We ran LDA on RbAuSe2O8 (P-1) and found that its conventional cell volume is 178.6 Å³ and its number of atoms in the cell is 12.

We ran r2SCAN on Nb2FePt (#123) and found that its conventional cell volume (4 atoms) is 61.76 Å³ and its volume per atom is 15.44 Å³.